r²SCAN gives Ca4AuSn3 (space group P4/mmm) an interband ε2 (3 eV) of 8.3 and an interband ε2 (5 eV) of 6.1. r²SCAN gives ZrMn2Al5 (space group I4/mmm) a volume of 15.3 Å³/atom. r2SCAN+SOC predicts that CaLa2AgAl3Ge2 (space group Amm2) has a calculated band gap of 0.00 eV. r2SCAN+rVV10 with HSE06 band edges predicts that P on Se's site in GeAsSe (space group Pnna) (in the growth that favours it most) has a formation energy with Fermi level at valence band top (charge +1) of 0.48 eV, a formation energy with Fermi level at valence band top (charge 0) of 1.06 eV and a formation energy with Fermi level at valence band top (charge -1) of 2.12 eV.